Computed values

SrAuGe2 [Cmcm], (001)-plane biaxial strain: -1%
functional: r2SCAN
maximum first-shell bond length around germanium: 2.668 Å
strain along the (001) plane normal: 1.408 %